r2SCAN meta-GGA predicts that Cu2HfTeSe2 (C2/m) has a band gap pressure coefficient of -68.0 meV/GPa, a calculated dE_g/d ln V of 2.74 eV, a calculated rate of change of the minimum vertical gap with the natural logarithm of volume of 1.86 eV and a hydrostatic bulk modulus of 40.3 GPa.
r2SCAN meta-GGA predicts that CdO (P42/mnm) has a band gap pressure coefficient of 13.6 meV/GPa, a calculated dE_g/d ln V of -1.08 eV, a calculated rate of change of the minimum vertical gap with the natural logarithm of volume of -1.08 eV and a hydrostatic bulk modulus of 79.4 GPa. In the lab, CdO (Fm-3m) shows a bulk modulus of 140 GPa.
r2SCAN+rVV10 predicts that Nb2OF8 (P2/c) has a band gap pressure coefficient of 32.4 meV/GPa, a calculated dE_g/d ln V of -0.45 eV, a calculated rate of change of the minimum vertical gap with the natural logarithm of volume of -0.23 eV and a hydrostatic bulk modulus of 13.8 GPa.
r2SCAN meta-GGA gives lithium osmate (LiOsO3) (R-3c) a band gap pressure coefficient of -5.1 meV/GPa, a calculated dE_g/d ln V of 0.96 eV, a calculated rate of change of the minimum vertical gap with the natural logarithm of volume of 0.49 eV, a slope of ln(magnetic moment) vs. ln(volume) of 0.60 and a hydrostatic bulk modulus of 187 GPa.
r2SCAN meta-GGA gives Bi2Ge3S6 (C2/m) a band gap pressure coefficient of -134 meV/GPa, a calculated dE_g/d ln V of 3.68 eV, a calculated rate of change of the minimum vertical gap with the natural logarithm of volume of 3.74 eV and a hydrostatic bulk modulus of 27.4 GPa.
r2SCAN+U gives CrCuKF6 (P21/c) a band gap pressure coefficient of 1.8 meV/GPa, a calculated dE_g/d ln V of -0.08 eV, a calculated rate of change of the minimum vertical gap with the natural logarithm of volume of -0.07 eV, a slope of ln(magnetic moment) vs. ln(volume) of 0.06 and a hydrostatic bulk modulus of 46.7 GPa.
r2SCAN meta-GGA predicts that CuCdAsO5H (Pnma) has a band gap pressure coefficient of -28.8 meV/GPa, a calculated dE_g/d ln V of 2.82 eV, a calculated rate of change of the minimum vertical gap with the natural logarithm of volume of 2.82 eV, a slope of ln(magnetic moment) vs. ln(volume) of 0.10 and a hydrostatic bulk modulus of 98.1 GPa.
r2SCAN+U gives Co2La3CaO8 (Cm) a band gap pressure coefficient of -4.0 meV/GPa, a calculated dE_g/d ln V of 0.55 eV, a calculated rate of change of the minimum vertical gap with the natural logarithm of volume of 0.74 eV, a slope of ln(magnetic moment) vs. ln(volume) of 0.20 and a hydrostatic bulk modulus of 138 GPa.